Computed values

Calculations on monoclinic La₅SbP₄ (space group C2/m, monoclinic) with r²SCAN+rVV10 yield a bulk modulus of 72 GPa.
Calculations on Sc2Cu3RhSi4 (space group C222) with GGA-PBEsol yield a bulk modulus of 143 GPa.
With r²SCAN, we obtain for tetragonal IrTiSbO₆ (space group P4₂nm, tetragonal) a bulk modulus of 237 GPa.
With r²SCAN, we obtain for cubic Al₂CoFe (space group Fm-3m, cubic) (at 5 GPa) a bulk modulus of 219 GPa.
With LDA, we obtain for triclinic NS₂ (space group P-1, triclinic) (at 4.5 GPa) a bulk modulus of 61 GPa.
Calculations on cubic Sc₄CO₃ (space group Pm-3m, cubic) with r²SCAN yield a bulk modulus of 189 GPa.
With MACE-MPA-0 (machine-learned potential), we obtain for rhombohedral Al₄GaPSb₄ (space group R3m, rhombohedral) a bulk modulus of 57 GPa.
Calculations on TiN with r²SCAN yield a bulk modulus of 298 GPa. Experiment gives TiN (Fm-3m) a bulk modulus of 318 GPa (rock-salt).
With r²SCAN, we obtain for Y2Au5Zn5 (space group Pmmm) a bulk modulus of 116 GPa.
With r²SCAN, we obtain for orthorhombic Ta₂O₅ (space group Pnma, orthorhombic) a bulk modulus of 146 GPa.
With r²SCAN, we obtain for tetragonal AlInY₆ (space group P4/mmm, tetragonal) a bulk modulus of 49 GPa.
With r²SCAN, we obtain for tetragonal Ag₄Ca (space group I4/m, tetragonal) a bulk modulus of 64 GPa.
Calculations on trigonal Ga₂CuNiCo (space group P3m1, trigonal) with PET-OMat-S (machine-learned potential) yield a bulk modulus of 130 GPa.
With PET-OMat-S (machine-learned potential), we obtain for hexagonal V₂ScB₆ (space group P6/mmm, hexagonal) (P6/mmm order with 42% unlike pairs) a bulk modulus of 237 GPa.
With RPBE, we obtain for calcite-type ZnCO₃ a bulk modulus of 98 GPa. In the lab, it shows a bulk modulus of 124 GPa.
With HSE06, we obtain for SrPd2Si2 (space group P4/nmm) a bulk modulus of 97 GPa.